First-principles data

vdW-DF3-opt2 predicts that W2AlGaS8 in Cm has a conventional cell volume of 442.8 Å³ and a number of formula units Z of 2. PBE gives Fe3P in Pnma a conventional cell volume of 182.7 Å³ and a number of formula units Z of 4. r²SCAN predicts that KSeO3F in P-3m1 has a conventional cell volume of 248.6 Å³ and a number of atoms in the cell of 12. PBEsol gives TiRhCu2Al8 in P422 a conventional cell volume (12 atoms) of 185.9 Å³ and a volume per atom of 15.49 Å³.